First-principles data

We ran HSE03 on Ti3C2N (Immm) and found that its cell volume is 117.0 Å³ and its number of atoms in the cell is 12.

When wurtzite aluminium arsenide (P63mc) is calculated with r²SCAN, the cell volume (Z = 2) is 91.46 Å³.

We ran r2SCAN0 on PrH2 (Fm-3m) and found that its unit-cell volume is 171.1 Å³ and its number of formula units Z is 4.

When SnBiTe3 (R-3) is calculated with r2SCAN+D3(BJ)-ATM, the conventional cell volume (hexagonal axes) is 1083 Å³, the number of atoms in the cell is 30 and the volume per atom is 36.10 Å³.

When bismuth sulfide iodide (P3m1) is calculated with HSE06+D3, the unit cell volume is 100.1 Å³ and the number of atoms in the cell is 3.

When ZrTi2N4 (Pnma) is calculated with r²SCAN, the unit cell volume (28 atoms) is 289.2 Å³ and the volume per atom is 10.33 Å³.

When D022 niobium trialuminide is calculated with GGA-PBEsol, the unit cell volume (Z = 2) is 125.2 Å³.

We ran vdW-DF on TaWO5 (Amm2) and found that its cell volume V is 197.2 Å³ and its number of atoms in the cell is 14.

We ran rVV10 on Mo2WZrS6Te2 (Cm) and found that its cell volume (Z = 2) is 518.1 Å³ and its volume per atom is 21.59 Å³.

When Be2Ga6Sn3B2O20 (P-1) is calculated with HSE, the unit-cell volume is 324.4 Å³ and the number of atoms in the cell is 33.

We ran r2SCAN+rVV10 on Cd4AuAl(BF4)4F12 (P-1) and found that its volume of the conventional unit cell (38 atoms) is 451.4 Å³.

When MgGa2Se2Te2 (P1) is calculated with r²SCAN, the unit cell volume (7 atoms) is 203.9 Å³ and the volume per atom is 29.13 Å³.

When ordered HgSe0.5Te0.5 (P3m1) is calculated with Stillinger-Weber (force field), the volume of the unit cell (4 atoms) is 123.4 Å³.

When La3FeAl2O9 (P4/mmm) is calculated with GGA-PBEsol, the unit cell volume is 162.1 Å³, the number of atoms in the cell is 15 and the volume per atom is 10.80 Å³.

When Lu2MoWN6 (R3) is calculated with PET-OMat-S (machine-learned potential), the volume of the unit cell (hexagonal axes) is 367.7 Å³ and the number of formula units Z is 3.

We ran HSE06+D3 on Mg6GeO8 (Fm-3m) and found that its conventional cell volume is 569.4 Å³ and its number of formula units Z is 4.

We ran MACE-MPA-0 (machine-learned potential) on Ru3Ni2 (P-3m1) and found that its conventional cell volume is 69.68 Å³ and its number of formula units Z is 1.

We ran MACE-MPA-0 (machine-learned potential) on RhIrNi2Al4 (Pmm2) and found that its unit-cell volume is 103.2 Å³, its number of atoms in the cell is 8 and its volume per atom is 12.90 Å³.

We ran GGA-PBE on RbBO2 (R-3c) and found that its unit cell volume (hexagonal axes, 72 atoms) is 1233 Å³.

When Ta12SnAu3 (Fm-3) is calculated with PET-MAD-S 1.6 (machine-learned potential), the conventional cell volume is 1139 Å³ and the number of atoms in the cell is 64.

When PtCu2Ag5 (P4/mmm) is calculated with r²SCAN, the volume of the unit cell is 124.6 Å³, the number of atoms in the cell is 8 and the volume per atom is 15.58 Å³.

When Ti2TaVN6 (P-4m2) is calculated with r²SCAN, the volume of the conventional unit cell (80 atoms) is 856.8 Å³.

We ran PBEsol+SOC on L12 Pd3Cu and found that its unit cell volume is 55.23 Å³, its number of atoms in the cell is 4 and its volume per atom is 13.81 Å³.

We ran MS2 on tetragonal silver indium diselenide and found that its unit cell volume is 444.3 Å³ and its number of atoms in the cell is 16.

We ran revPBE on cobalt metal (Fm-3m) and found that its cell volume V (4 atoms) is 44.64 Å³ and its volume per atom is 11.16 Å³.

When magnesium sulphide (P63mc) is calculated with HSE, the conventional cell volume (32 atoms) is 723.8 Å³.

When Ni2BiCuIn8 (P422) is calculated with GGA-PBEsol, the unit-cell volume is 252.2 Å³ and the number of formula units Z is 1.

We ran r²SCAN on TiAl3Ir4Co16 (P-43m) (remark: doubtful) and found that its unit cell volume (Z = 1) is 288.8 Å³.

When Pt3Co4Ge4 (P3m1) is calculated with GGA-PBEsol, the conventional cell volume is 149.5 Å³ and the number of formula units Z is 1.

When strontium fluoride chloride (I41md) is calculated with r²SCAN, the volume of the conventional unit cell is 249.6 Å³ and the number of formula units Z is 4.

When RuCo4Ni3 (Pmm2) is calculated with PET-OMat-S (machine-learned potential), the cell volume is 89.42 Å³ and the number of formula units Z is 1.

When InGaS2 (I4/mcm) is calculated with GGA-PBEsol, the conventional cell volume is 356.2 Å³, the number of formula units Z is 4 and the volume per atom is 22.26 Å³.